Simulation summary

K4ZnSeS2 (space group P-1), temperature: 200 | DFT-HSE06 | κL along c at 200 K (HSE06, phonon BTE): 0.51 W/m-K